crystal & symmetry & theory & remark & result \\
\hline
Ge$_{2}$P$_{2}$S$_{6}$ & P3, no. 143 & r2SCAN+D4 & - & magnetic moment 0.00 μB/formula unit \\
Pd$_{2}$IrO$_{6}$ & Pnnm, no. 58 & r2SCAN & - & magnetic moment 1.00 μB/formula unit \\
Li$_{3}$MgCuN$_{2}$ & Imma, no. 74 & HSE06 & - & magnetic moment per formula unit 0.00 μB \\
infinite-layer SrCuO2 & P4/mmm & r2SCAN+U & - & net magnetic moment 0.00 μB per formula unit \\
SrZr2N3 & P63mc & r2SCAN & the magnetic order is undecided & total magnetic moment 0.49 μB/formula unit \\
Sr$_{2}$CoN$_{2}$O$_{8}$ & C2/m, no. 12 & optPBE-vdW & another spin order may be lower & M$_{tot}$ 3.00 μB per formula unit \\
K$_{3}$OsNb$_{2}$O$_{6}$(BO$_{3}$)$_{2}$ & Ima2, no. 46 & HSE06 & - & magnetic moment per formula unit 0.00 μB \\
orthorhombic lanthanum chromite & - & r2SCAN+U & - & magnetic moment 0.00 μB per formula unit \\
Ta$_{2}$CrFe & P4$_{2}$/mmc, no. 131 & WC & - & magnetic moment per formula unit 0.41 μB \\
Hf$_{2}$Co$_{2}$Ga & P4/mbm, no. 127 & PBE & - & total spin moment 0.00 μB/formula unit \\
CaGaSn & P63/mmc & r2SCAN & - & M$_{tot}$ 0.00 μB per formula unit \\
Tl$_{2}$CeP$_{2}$S$_{7}$ & P2$_{1}$/c, no. 14 & vdW-DF2 & in its own antiferromagnetic order & magnetic moment per formula unit 0.00 μB \\